Compound; Symmetry; Method; Remark; Result
half-Heusler YNiSb; -; DFT-r2SCAN; signs depend on the cell's orientation; electro-optical coefficient r41 2.11 pm/V
rhombohedral Cu3MoO3F3; R3, no. 146; DFT-r2SCAN; signs depend on the cell's orientation; "electro-optical coefficient r33 6.64 pm/V; electro-optical coefficient r13 6.53 pm/V; electro-optical coefficient r51 5.12 pm/V; electro-optical coefficient r22 -1.53 pm/V; electro-optical coefficient r41 1.32 pm/V; electro-optical coefficient r11 0.73 pm/V"
In2TeS5; P1; r2SCAN and r2SCAN+rVV10; signs depend on the cell's orientation; "electro-optical coefficient r63 -2.25 pm/V; electro-optical coefficient r12 -1.89 pm/V; electro-optical coefficient r43 -1.62 pm/V; electro-optical coefficient r32 -1.59 pm/V; electro-optical coefficient r21 1.24 pm/V; electro-optical coefficient r52 -1.17 pm/V"
orthorhombic calcium niobium oxynitride; Pmc21, no. 26; DFT-r2SCAN; signs depend on the cell's orientation; "electro-optical coefficient r33 35.3 pm/V; electro-optical coefficient r51 13.6 pm/V; electro-optical coefficient r42 12.5 pm/V; electro-optical coefficient r23 11.2 pm/V; electro-optical coefficient r13 10.7 pm/V"
orthorhombic ordered Sc0.5Al0.5N; Pmc21, no. 26; DFT-r2SCAN; signs depend on the cell's orientation; "electro-optical coefficient r23 -2.04 pm/V; electro-optical coefficient r13 -2.03 pm/V; electro-optical coefficient r51 -1.01 pm/V; electro-optical coefficient r42 -0.80 pm/V; electro-optical coefficient r33 -0.24 pm/V"
ScGa3N4; Cm; DFT-r2SCAN; signs depend on the cell's orientation; "electro-optical coefficient r23 -1.54 pm/V; electro-optical coefficient r42 -1.43 pm/V; electro-optical coefficient r13 0.93 pm/V; electro-optical coefficient r51 0.87 pm/V; electro-optical coefficient r53 -0.67 pm/V; electro-optical coefficient r31 -0.58 pm/V"
defect chalcopyrite HgGa2S4; I-4; DFT-r2SCAN; signs depend on the cell's orientation; "electro-optical coefficient r41 -5.11 pm/V; electro-optical coefficient r63 -4.84 pm/V; electro-optical coefficient r51 0.86 pm/V; electro-optical coefficient r13 0.74 pm/V"
Bi12SiO20; I23; DFT-r2SCAN; signs depend on the cell's orientation; electro-optical coefficient r41 -2.21 pm/V
triclinic ordered Hf0.875Zr0.125O2; P1, no. 1; DFT-r2SCAN; signs depend on the cell's orientation; "electro-optical coefficient r53 -1.34 pm/V; electro-optical coefficient r43 1.33 pm/V; electro-optical coefficient r11 0.63 pm/V; electro-optical coefficient r22 -0.62 pm/V; electro-optical coefficient r33 0.14 pm/V; electro-optical coefficient r23 -0.13 pm/V"